Calculated properties

At the MACE-MPA-0 (machine-learned potential) level, HfAuIn [F-43m] shows a V/N of 23 Å^3/atom. According to r2SCAN, CaY2CuAu2In3 [Amm2] (remark: metallic, and in good metals electrons carry most of the heat) has a B/G of 1.90, a longitudinal sound velocity of 4.00 km/s, a shear wave velocity of 2.22 km/s, an average speed of sound of 2.48 km/s, a θ_D of 262 K and a minimum lattice thermal conductivity of 0.59 W/m·K. At the r2SCAN level, a tantalum dopant on an arsenic site (TaAs) in Cu3AsS4 [P-43m] (site fraction 1/4) shows an energy of substitution of -3.0 eV. At the r²SCAN+rVV10 level, BaMnSbF [P4/nmm] (at T = 300 K) shows a force from third-order IFCs as % of that from second-order IFCs at classical thermal displacements of 22, a Γ_4ph as a percentage of Γ_total for heat-carrying phonons of 7 and a percentage contribution of tunneling to thermal conductivity of 1. At the r2SCAN level, MgWB4 [Immm] shows an average QTAIM atomic volume of Mg of 4.4 Å^3, an average QTAIM atomic volume of W of 13.1 Å^3 and an average QTAIM atomic volume of B of 8.8 Å^3. At the r2SCAN level, Ta2TeO8 [P2_1/c] shows a ΔE_f of -2.3 eV/atom. According to PBEsol, SrMgAg [P4/nmm] has a V/N of 28 Å^3/atom. According to r2SCAN, Ca7MnRu16O48 [P-31m] has an elastic shear modulus of 49 GPa and an elastic modulus (E) of 128 GPa.